First-principles data

r2SCAN+SOC run on monoclinic NbYCa₂O₆ (P2₁/c, no. 14), free carriers (electrons) finished: Seebeck coefficient at 900 K (doping 1e+18 per cm³) = -778 μV/K, Seebeck coefficient at 900 K (doping 1e+19 per cm³) = -580 μV/K, Seebeck coefficient at 900 K (doping 1e+20 per cm³) = -384 μV/K, Seebeck coefficient at 900 K (doping 1e+21 per cm³) = -197 μV/K
HSE06+SOC run on Ga2AlN3 (Imm2), electrons finished: Seebeck coefficient at 900 K (doping 1e+18 per cm³) = -455 μV/K, Seebeck coefficient at 900 K (doping 1e+19 per cm³) = -261 μV/K, Seebeck coefficient at 900 K (doping 1e+20 per cm³) = -101 μV/K
r2SCAN+SOC run on Y3TaO7 (C2221), electrons finished: Seebeck coefficient at 900 K (doping 1e+18 per cm³) = -743 μV/K, Seebeck coefficient at 900 K (doping 1e+19 per cm³) = -545 μV/K, Seebeck coefficient at 900 K (doping 1e+20 per cm³) = -348 μV/K, Seebeck coefficient at 900 K (doping 1e+21 per cm³) = -158 μV/K
HSE06+SOC run on orthorhombic SnCu₂BaSe₄ (Ama2, no. 40), free carriers (electrons) finished: Seebeck coefficient at 900 K (doping 1e+18 per cm³) = -592 μV/K, Seebeck coefficient at 900 K (doping 1e+19 per cm³) = -397 μV/K, Seebeck coefficient at 900 K (doping 1e+20 per cm³) = -223 μV/K, Seebeck coefficient at 900 K (doping 1e+21 per cm³) = -71 μV/K
r2SCAN+SOC run on rhombohedral Sr₃YB₃O₉ (R3̄, no. 148), hole carriers (remark: The holes are so heavy that they may hop rather than move in bands, which the calculation assumes) finished: Seebeck coefficient at 900 K (doping 1e+18 per cm³) = 842 μV/K, Seebeck coefficient at 900 K (doping 1e+19 per cm³) = 644 μV/K, Seebeck coefficient at 900 K (doping 1e+20 per cm³) = 445 μV/K, Seebeck coefficient at 900 K (doping 1e+21 per cm³) = 245 μV/K
HSE06+SOC run on Ni2In-type CaH₂ (P6₃/mmc, no. 194), free carriers (electrons) finished: Seebeck coefficient at 900 K (doping 1e+18 per cm³) = -664 μV/K, Seebeck coefficient at 900 K (doping 1e+19 per cm³) = -466 μV/K, Seebeck coefficient at 900 K (doping 1e+20 per cm³) = -272 μV/K, Seebeck coefficient at 900 K (doping 1e+21 per cm³) = -106 μV/K
HSE06+SOC run on tetragonal In₂CuAgTe₄ (I4̄, no. 82), free carriers (electrons) finished: Seebeck coefficient at 900 K (doping 1e+18 per cm³) = -338 μV/K, Seebeck coefficient at 900 K (doping 1e+19 per cm³) = -178 μV/K, Seebeck coefficient at 900 K (doping 1e+20 per cm³) = -115 μV/K
r2SCAN+SOC run on monoclinic NaZnSO₄F (C2/c, no. 15), free carriers (electrons) finished: Seebeck coefficient at 900 K (doping 1e+18 per cm³) = -550 μV/K, Seebeck coefficient at 900 K (doping 1e+19 per cm³) = -353 μV/K, Seebeck coefficient at 900 K (doping 1e+20 per cm³) = -169 μV/K
r2SCAN+SOC run on 2H-MoSe₂, free carriers (electrons) (remark: The undoped crystal's own electrons and holes change the coefficient by 10 μV/K or more up to 10¹⁸ per cm³ at 900 K, and the second set's often at heavier doping and lower temperature too. Those values hang on the gap, and on giving electrons and holes the same relaxation time. r2SCAN usually makes a gap too narrow. HSE06 gives these bands a gap of 1.37 eV) finished: Seebeck coefficient at 900 K (doping 1e+18 per cm³) = -576 μV/K, Seebeck coefficient at 900 K (doping 1e+19 per cm³) = -554 μV/K, Seebeck coefficient at 900 K (doping 1e+20 per cm³) = -360 μV/K, Seebeck coefficient at 900 K (doping 1e+21 per cm³) = -176 μV/K
HSE06+SOC run on orthorhombic BaSi₂O₅, hole carriers (remark: The holes are so heavy that they may hop rather than move in bands, which the calculation assumes) finished: Seebeck coefficient at 900 K (doping 1e+18 per cm³) = 869 μV/K, Seebeck coefficient at 900 K (doping 1e+19 per cm³) = 671 μV/K, Seebeck coefficient at 900 K (doping 1e+20 per cm³) = 473 μV/K, Seebeck coefficient at 900 K (doping 1e+21 per cm³) = 276 μV/K
HSE06+SOC run on monoclinic HfSi₂O₆ (C2/c, no. 15), hole carriers finished: Seebeck coefficient at 900 K (doping 1e+18 per cm³) = 827 μV/K, Seebeck coefficient at 900 K (doping 1e+19 per cm³) = 628 μV/K, Seebeck coefficient at 900 K (doping 1e+20 per cm³) = 430 μV/K, Seebeck coefficient at 900 K (doping 1e+21 per cm³) = 234 μV/K
HSE06+SOC run on cubic Ga₄Cr (Im3̄m, no. 229), hole carriers finished: Seebeck coefficient at 900 K (doping 1e+18 per cm³) = 23 μV/K, Seebeck coefficient at 900 K (doping 1e+19 per cm³) = 25 μV/K, Seebeck coefficient at 900 K (doping 1e+20 per cm³) = 41 μV/K, Seebeck coefficient at 900 K (doping 1e+21 per cm³) = 86 μV/K
r2SCAN+SOC run on tetragonal GaHg₂CuS₄ (I4̄, no. 82), free carriers (electrons) (remark: The undoped crystal's own electrons and holes change the coefficient by 10 μV/K or more up to 10¹⁸ per cm³ at 600 K and up to 10¹⁹ at 900 K, and the second set's often at heavier doping and lower temperature too. Those values hang on the gap, and on giving electrons and holes the same relaxation time. r2SCAN usually makes a gap too narrow. HSE06 gives these bands a gap of 0.97 eV) finished: Seebeck coefficient at 900 K (doping 1e+18 per cm³) = -95 μV/K, Seebeck coefficient at 900 K (doping 1e+19 per cm³) = -110 μV/K
r2SCAN+SOC run on monoclinic GeIr₂Se₅ (P2/m, no. 10), hole carriers (remark: The undoped crystal's own electrons and holes change the coefficient by 10 μV/K or more up to 10¹⁸ per cm³ at 600 K and up to 10¹⁹ at 900 K, and the second set's often at heavier doping and lower temperature too. Those values, of which some even have their sign reversed, hang on the gap, and on giving electrons and holes the same relaxation time. r2SCAN usually makes a gap too narrow. HSE06 gives these bands a gap of 1.30 eV) finished: Seebeck coefficient at 900 K (doping 1e+18 per cm³) = -133 μV/K, Seebeck coefficient at 900 K (doping 1e+19 per cm³) = 384 μV/K, Seebeck coefficient at 900 K (doping 1e+20 per cm³) = 382 μV/K, Seebeck coefficient at 900 K (doping 1e+21 per cm³) = 188 μV/K
HSE06+SOC run on trigonal ZnMgSrF₆ (P3̄1c, no. 163), hole carriers (remark: The holes are so heavy that they may hop rather than move in bands, which the calculation assumes) finished: Seebeck coefficient at 900 K (doping 1e+18 per cm³) = 898 μV/K, Seebeck coefficient at 900 K (doping 1e+19 per cm³) = 700 μV/K, Seebeck coefficient at 900 K (doping 1e+20 per cm³) = 501 μV/K, Seebeck coefficient at 900 K (doping 1e+21 per cm³) = 302 μV/K
r2SCAN+SOC run on monoclinic GaInF₄ (C2/c, no. 15), free carriers (electrons) finished: Seebeck coefficient at 900 K (doping 1e+18 per cm³) = -576 μV/K, Seebeck coefficient at 900 K (doping 1e+19 per cm³) = -380 μV/K, Seebeck coefficient at 900 K (doping 1e+20 per cm³) = -202 μV/K, Seebeck coefficient at 900 K (doping 1e+21 per cm³) = -112 μV/K
HSE06+SOC run on Zn2Sn2Sb3As (C2), holes finished: Seebeck coefficient at 900 K (doping 1e+18 per cm³) = -31 μV/K, Seebeck coefficient at 900 K (doping 1e+19 per cm³) = 298 μV/K, Seebeck coefficient at 900 K (doping 1e+20 per cm³) = 180 μV/K
HSE06+SOC run on monoclinic AlGaIn₂Te₄ (C2, no. 5), hole carriers finished: Seebeck coefficient at 900 K (doping 1e+18 per cm³) = -123 μV/K, Seebeck coefficient at 900 K (doping 1e+19 per cm³) = 342 μV/K, Seebeck coefficient at 900 K (doping 1e+20 per cm³) = 292 μV/K, Seebeck coefficient at 900 K (doping 1e+21 per cm³) = 121 μV/K
r2SCAN+SOC run on tetragonal AgRbF₃ (I4/mcm, no. 140), hole carriers (remark: The undoped crystal's own electrons and holes change the coefficient by 10 μV/K or more up to 10²¹ per cm³ at 300 K, up to 10²¹ at 600 K and up to 10²¹ at 900 K, and the second set's often at heavier doping and lower temperature too. Those values, of which some even have their sign reversed, hang on the overlap, and on giving electrons and holes the same relaxation time. r2SCAN can close a real gap. HSE06 gives these bands no gap) finished: Seebeck coefficient at 900 K (doping 1e+18 per cm³) = -2 μV/K, Seebeck coefficient at 900 K (doping 1e+19 per cm³) = -2 μV/K, Seebeck coefficient at 900 K (doping 1e+20 per cm³) = -2 μV/K, Seebeck coefficient at 900 K (doping 1e+21 per cm³) = 5 μV/K
HSE06+SOC run on trigonal ThNaKF₆ (P3̄, no. 147), free carriers (electrons) finished: Seebeck coefficient at 900 K (doping 1e+18 per cm³) = -763 μV/K, Seebeck coefficient at 900 K (doping 1e+19 per cm³) = -565 μV/K, Seebeck coefficient at 900 K (doping 1e+20 per cm³) = -368 μV/K, Seebeck coefficient at 900 K (doping 1e+21 per cm³) = -182 μV/K
r2SCAN+SOC run on orthorhombic CdSiAsP (I2₁2₁2₁, no. 24), hole carriers finished: Seebeck coefficient at 900 K (doping 1e+18 per cm³) = 705 μV/K, Seebeck coefficient at 900 K (doping 1e+19 per cm³) = 508 μV/K, Seebeck coefficient at 900 K (doping 1e+20 per cm³) = 319 μV/K, Seebeck coefficient at 900 K (doping 1e+21 per cm³) = 155 μV/K
HSE06+SOC run on tetragonal Bi₄BaO₆Br₂ (I4/mmm, no. 139), free carriers (electrons) finished: Seebeck coefficient at 900 K (doping 1e+18 per cm³) = -77 μV/K, Seebeck coefficient at 900 K (doping 1e+19 per cm³) = -82 μV/K, Seebeck coefficient at 900 K (doping 1e+20 per cm³) = -103 μV/K
HSE06+SOC run on monoclinic Ga₂CaBa₂P₄ (C2/m, no. 12), free carriers (electrons) finished: Seebeck coefficient at 900 K (doping 1e+18 per cm³) = -422 μV/K, Seebeck coefficient at 900 K (doping 1e+19 per cm³) = -397 μV/K, Seebeck coefficient at 900 K (doping 1e+20 per cm³) = -214 μV/K, Seebeck coefficient at 900 K (doping 1e+21 per cm³) = -41 μV/K
HSE06+SOC run on BaGa2Te4 (Cccm), electrons finished: Seebeck coefficient at 900 K (doping 1e+18 per cm³) = -454 μV/K, Seebeck coefficient at 900 K (doping 1e+19 per cm³) = -267 μV/K, Seebeck coefficient at 900 K (doping 1e+20 per cm³) = -106 μV/K